First-principles data

- 3C-SiC [F-43m], at 3 GPa: HSE06@PBE calculated electronic band gap 2.27 eV; vs experiment: SiC (3C, F-43m) at ambient pressure: band gap 2.2 eV (298 K)
- trigonal Y2Bi4Se9 [#164]: r²SCAN+rVV10 crystal density 6.61 g/cm^3, formation energy with respect to competing phases 28 meV/atom, atomisation energy per atom 3.87 eV per atom
- hexagonal PtCuAl2 [#187]: PBEsol formation enthalpy -0.44 eV per atom
- MnScO3 [R3]: r2SCAN magnetic moment 0.80 μ_B/atom